- Nb1 Rh1 (P4/mmm): r2SCAN meta-GGA K_0 237 GPa